DFT results

theta-Al2O3 in #12, aluminum-site gallium, 4i site at (0.09, 0, 0.3), under the growth conditions most favorable for the defect by r²SCAN with HSE06 band edges => defect formation energy ΔH_D,q (q = 0, E_F = E_V) 0.11 eV, defect formation energy ΔH_D,q (q = -1, E_F = E_V) 6.90 eV, defect formation energy ΔH_D,q (q = -2, E_F = E_V) 13.80 eV
orthorhombic Cs3AsS4 in #62, sulfur-site phosphorus, Wyckoff 8d, x = 0.17, y = 0.59, z = 0.96, optimal growth conditions for forming this defect by r²SCAN+rVV10 with HSE06 band edges => defect formation energy ΔH_D,q (q = -1, E_F = E_V) 4.77 eV
Bi12TiO20 in I23, O vacancy, site 8c at 0.4 0.4 0.4, in the growth that favours it most by r²SCAN with HSE06 band edges (remark: further charges may be stable) => defect formation energy ΔH_D,q (q = +2, E_F = E_V) -3.28 eV, defect formation energy ΔH_D,q (q = 0, E_F = E_V) 3.02 eV
Ru2Ge3 in Pbcn, N on Ge's site, site 8d at 0.07 0.22 0.96, in the growth that favours it most by r²SCAN with HSE06 band edges => defect formation energy ΔH_D,q (q = +1, E_F = E_V) 3.59 eV, defect formation energy ΔH_D,q (q = -1, E_F = E_V) 4.45 eV
MoSeS in P-3m1, Ni on Mo's site, in the growth that favours it most by r²SCAN+rVV10 with HSE06 band edges (remark: further charges may be stable) => defect formation energy ΔH_D,q (q = +2, E_F = E_V) 3.19 eV, defect formation energy ΔH_D,q (q = +1, E_F = E_V) 2.62 eV, defect formation energy ΔH_D,q (q = 0, E_F = E_V) 2.67 eV, defect formation energy ΔH_D,q (q = -1, E_F = E_V) 3.20 eV, defect formation energy ΔH_D,q (q = -2, E_F = E_V) 4.21 eV, defect formation energy ΔH_D,q (q = -3, E_F = E_V) 5.74 eV
Sn3O4 in P21/c, F on O's site, site 4e at 0.23 0.68 0.5, in the growth that favours it most by r²SCAN+rVV10 with HSE06 band edges => defect formation energy ΔH_D,q (q = +1, E_F = E_V) -0.82 eV, defect formation energy ΔH_D,q (q = 0, E_F = E_V) 1.28 eV, defect formation energy ΔH_D,q (q = -1, E_F = E_V) 3.13 eV
cubic ordered Cd0.125Zn0.875Se in #216, zinc-site aluminum, at (0.0, 0.25, 0.25), Wyckoff 24g, synthesis conditions most conducive to this defect by r²SCAN with HSE06 band edges (remark: further charges may be stable) => defect formation energy ΔH_D,q (q = +1, E_F = E_V) -1.40 eV, defect formation energy ΔH_D,q (q = 0, E_F = E_V) 0.79 eV
orthorhombic CaGa2S4 in #70, calcium-site lanthanum, 8a (0.12, 0.12, 0.12), allowed μ_i giving the lowest defect ΔH_f by r²SCAN with HSE06 band edges (remark: further charges may be stable) => defect formation energy ΔH_D,q (q = +1, E_F = E_V) -2.03 eV
monoclinic Ga2S3 in Cc, Mg on Ga's site, site 4a at 0 0.07 0, in the growth that favours it most by r²SCAN with HSE06 band edges (remark: further charges may be stable) => defect formation energy ΔH_D,q (q = 0, E_F = E_V) 1.01 eV, defect formation energy ΔH_D,q (q = -1, E_F = E_V) 1.87 eV
β-TeO3, oxygen self-interstitial, equilibrated with the crystal's decomposition phases by r²SCAN with HSE06 band edges => defect formation energy ΔH_D,q (q = +1, E_F = E_V) 1.32 eV, defect formation energy ΔH_D,q (q = 0, E_F = E_V) 3.87 eV
orthorhombic LaV2O6(IO3) in #57, lanthanum self-interstitial, equilibrated with the crystal's decomposition phases by r²SCAN with HSE06 band edges (remark: further charges may be stable) => defect formation energy ΔH_D,q (q = +3, E_F = E_V) -1.42 eV, defect formation energy ΔH_D,q (q = +2, E_F = E_V) 1.03 eV
tetragonal AgCuIn2S4 in #121, antisite indium on the copper sublattice, in the growth environment that most promotes this defect by r²SCAN with HSE06 band edges (remark: further charges may be stable) => defect formation energy ΔH_D,q (q = +2, E_F = E_V) -0.62 eV, defect formation energy ΔH_D,q (q = +1, E_F = E_V) 0.41 eV, defect formation energy ΔH_D,q (q = 0, E_F = E_V) 1.47 eV
rhombohedral TlNdS2 in #166, neodymium-site cobalt, in the growth environment that most promotes this defect by r²SCAN+rVV10 with HSE06 band edges (remark: further charges may be stable) => defect formation energy ΔH_D,q (q = -1, E_F = E_V) 2.13 eV, defect formation energy ΔH_D,q (q = -2, E_F = E_V) 3.10 eV, defect formation energy ΔH_D,q (q = -3, E_F = E_V) 5.50 eV, defect formation energy ΔH_D,q (q = -4, E_F = E_V) 8.11 eV
C40 WSi2, silicon-site arsenic, in the growth environment that most promotes this defect by r²SCAN with HSE06 band edges (remark: further charges may be stable) => defect formation energy ΔH_D,q (q = +1, E_F = E_V) 1.75 eV, defect formation energy ΔH_D,q (q = 0, E_F = E_V) 2.18 eV
stannite CuZn2InSe4, indium monovacancy, in the growth environment that most promotes this defect by r²SCAN with HSE06 band edges => defect formation energy ΔH_D,q (q = +3, E_F = E_V) 2.46 eV, defect formation energy ΔH_D,q (q = +2, E_F = E_V) 2.15 eV, defect formation energy ΔH_D,q (q = -2, E_F = E_V) 3.29 eV, defect formation energy ΔH_D,q (q = -3, E_F = E_V) 4.66 eV
double perovskite Ba2ScSbO6, oxygen-site nitrogen, in the growth environment that most promotes this defect by r²SCAN with HSE06 band edges => defect formation energy ΔH_D,q (q = +1, E_F = E_V) 1.59 eV, defect formation energy ΔH_D,q (q = 0, E_F = E_V) 2.91 eV, defect formation energy ΔH_D,q (q = -1, E_F = E_V) 5.10 eV
wurtz-stannite Li2CdSnS4, tin-site aluminum, in the growth environment that most promotes this defect by r²SCAN with HSE06 band edges => defect formation energy ΔH_D,q (q = +1, E_F = E_V) 0.26 eV, defect formation energy ΔH_D,q (q = 0, E_F = E_V) 1.06 eV, defect formation energy ΔH_D,q (q = -1, E_F = E_V) 2.05 eV
ceria (CeO2), interstitial zinc, in the growth environment that most promotes this defect by r²SCAN with HSE06 band edges (remark: further charges may be stable) => defect formation energy ΔH_D,q (q = +2, E_F = E_V) -2.92 eV, defect formation energy ΔH_D,q (q = +1, E_F = E_V) 0.16 eV
NASICON-type RbSn2(PO4)3, rubidium monovacancy, 3a (0, 0, 0), allowed μ_i giving the lowest defect ΔH_f by r²SCAN with HSE06 band edges (remark: further charges may be stable) => defect formation energy ΔH_D,q (q = 0, E_F = E_V) 1.58 eV, defect formation energy ΔH_D,q (q = -1, E_F = E_V) 3.14 eV
rhombohedral ordered Ga0.5Al1.5O3 in #148, gallium-site silicon, in the growth environment that most promotes this defect by r²SCAN with HSE06 band edges => defect formation energy ΔH_D,q (q = +1, E_F = E_V) -2.78 eV, defect formation energy ΔH_D,q (q = -1, E_F = E_V) 10.18 eV
CuAu-ordered CuAlS2, aluminum-site silicon, in the growth environment that most promotes this defect by r²SCAN with HSE06 band edges => defect formation energy ΔH_D,q (q = +1, E_F = E_V) -0.31 eV, defect formation energy ΔH_D,q (q = -1, E_F = E_V) 3.89 eV, defect formation energy ΔH_D,q (q = -2, E_F = E_V) 7.05 eV
trigonal CaBr2·6H2O in #150, calcium-site thulium, in the growth environment that most promotes this defect by r²SCAN+rVV10 with HSE06 band edges => defect formation energy ΔH_D,q (q = +1, E_F = E_V) -1.04 eV
triclinic C11H16Cl3N5Pd in #2, chlorine-site selenium, Wyckoff 2i, x = 0.05, y = 0.89, z = 0.79, at equilibrium with the decomposition phases by r²SCAN+rVV10 with HSE06 band edges => defect formation energy ΔH_D,q (q = +1, E_F = E_V) 0.28 eV, defect formation energy ΔH_D,q (q = 0, E_F = E_V) 0.66 eV, defect formation energy ΔH_D,q (q = -1, E_F = E_V) 2.87 eV
orthorhombic Cd4OS3 in #31, cadmium monovacancy, Wyckoff site 4b, x = 0.23, y = 0.68, z = 0.0, growth conditions minimizing the defect formation energy by r²SCAN with HSE06 band edges => defect formation energy ΔH_D,q (q = +4, E_F = E_V) 0.73 eV, defect formation energy ΔH_D,q (q = +3, E_F = E_V) 0.99 eV, defect formation energy ΔH_D,q (q = +2, E_F = E_V) 1.48 eV, defect formation energy ΔH_D,q (q = 0, E_F = E_V) 3.46 eV, defect formation energy ΔH_D,q (q = -1, E_F = E_V) 4.70 eV, defect formation energy ΔH_D,q (q = -2, E_F = E_V) 5.72 eV